Computed values

## SnGe5N8 (R-3m)
SevenNet-l3i5 (machine-learned potential) results
unit-cell volume (hexagonal axes): 456.7 Å³
number of formula units Z: 3

## VZr2C3 (I4/mmm)
GGA-PBEsol results
unit-cell volume (12 atoms): 138.0 Å³

## Pt2Rh (P-3m1)
GGA-PBE results
unit-cell volume (Z = 1): 45.33 Å³
volume per atom: 15.11 Å³

## Pt2CoRh6 (C2/m)
GGA-PBEsol results
unit-cell volume (18 atoms): 244.2 Å³
volume per atom: 13.56 Å³

## VTaC2 (P-6m2)
GGA-PBE results
unit-cell volume: 42.19 Å³
number of formula units Z: 1

## Al2PrSi2 (P-3m1)
r²SCAN results
unit-cell volume: 106.6 Å³
number of formula units Z: 1
volume per atom: 21.32 Å³

## SnGa2CuSr (Imm2)
SevenNet-l3i5 (machine-learned potential) results
unit-cell volume: 220.6 Å³
number of formula units Z: 2
volume per atom: 22.06 Å³

## MgCoCuZn2As3 (R3m)
r²SCAN+rVV10 results
unit-cell volume (hexagonal axes, 24 atoms): 412.6 Å³
volume per atom: 17.19 Å³

## RhCsSe2 (R-3m)
LDA results
unit-cell volume (hexagonal axes): 290.2 Å³
number of formula units Z: 3

## NbW2MoSe8 (P-6m2)
PBE+D3(BJ) results
unit-cell volume (Z = 1): 241.4 Å³

## CaPbP2O8 (C2/c)
r²SCAN-L results
unit-cell volume (48 atoms): 635.5 Å³

## marcasite-type cobalt ditelluride
MACE-MPA-0 (machine-learned potential) results
unit-cell volume (Z = 2): 130.5 Å³
volume per atom: 21.75 Å³